Calculations on CaAgP (P63/mmc) with HISS yield a unit cell volume of 125.9 Å³, a number of formula units Z of 2 and a volume per atom of 20.98 Å³.

With r²SCAN, we obtain for Fe2BeSi (I4/mmm) a unit cell volume of 79.28 Å³, a number of atoms in the cell of 8 and a volume per atom of 9.910 Å³.

With MEAM (force field), we obtain for B19 VPt a unit cell volume of 56.16 Å³ and a number of atoms in the cell of 4.

Calculations on Hg23Se3 (P3m1) with r2SCAN+rVV10 yield a unit cell volume (26 atoms) of 682.5 Å³.